Formula; Space group; Case; Functional; Remark; Result
Tl₂BaSn₂Te₄; #12; +3% [010] uniaxial strain; GGA-PBEsol; -; lowest ω_opt(Γ) (< 0 if imaginary) 20.92 cm⁻¹
FeRh₃Ga₂; #164; -; r2SCAN meta-GGA; -; "interband part of Im ε(ω) at a photon energy of 0.5 eV 24; interband part of Im ε(ω) at a photon energy of 0.75 eV 27; interband part of Im ε(ω) at a photon energy of 1 eV 23; interband part of Im ε(ω) at a photon energy of 1.25 eV 18; interband part of Im ε(ω) at a photon energy of 1.5 eV 17; interband part of Im ε(ω) at a photon energy of 2 eV 21"
Fe3NiSi; R-3m; u: 6.3, double counting: fixed, bands: r2scan, kelvin: 600; r2SCAN+DMFT at 600 K with U = 6.3 eV and a fixed double counting, paramagnetic; -; "paramagnetic DMFT band gap 0.0 eV; maximum single-axis long-lived local moment of the paramagnetic phase from DMFT 2.29 μB; maximum DMFT instantaneous local moment √⟨m_z²⟩ 2.58 μB"
Cu₂ZnSiS₂Se₂; #42; under biaxial strain of -2% in the (001) plane; r2SCAN meta-GGA; -; lowest ω_opt(Γ) (< 0 if imaginary) 72.29 cm⁻¹
Ca₈N₄S; #216; -; r2SCAN meta-GGA; signs depend on the cell's orientation; ionic contribution to the Pockels coefficient r41 0.99 pm/V
Au₂PdAl; #123; -; r2SCAN meta-GGA; -; "plasma frequency 6.53 eV; √⟨v_F²⟩ 7.32 ×10⁵ m/s; interconnect figure of merit ρλ 9.54 ×10⁻¹⁶ Ω m²; min. plasma freq. 5.42 eV; maximum plasma frequency 7.02 eV; product of bulk resistivity and mean free path (ρ0λ) along the optimal axis 9.02 ×10⁻¹⁶ Ω m²"
delafossite CuRhO₂; #166; C substituting for O (CO); HSE06 hybrid DFT; further charges may be stable; "ε(0/−) − Ev 1.05 eV; Ec − ε(0/−) 1.21 eV; ε(−/2−) − Ev 1.79 eV; Ec − ε(−/2−) 0.46 eV"
Zr₂CoSb; #11; -; r2SCAN meta-GGA; -; abs(m_spin) on Co (SOC) 1.22 μB
NbSiC; #129; -; PET-MAD-S 1.6 (machine-learned potential); -; volume 12.0 Å³ per atom
C₆H₅NO₂S₃; #14; -; r2SCAN+rVV10; -; "average net Bader charge per C atom 0.42 e; average net Bader charge per H atom 0.05 e; average net Bader charge per O atom -1.20 e; average net Bader charge per N atom -1.28 e; average net Bader charge per S atom 0.31 e"
Ag3InGa8Se14; Cm; -; r2SCAN+rVV10; -; energy separation between the two highest valence bands 0.10 eV
Y2Fe3Al; R-3m; (11-23) surface, slab: large; r2SCAN meta-GGA; -; energy of fluorine adsorption with the regularized-restored SCAN (r²SCAN) functional -2.908 eV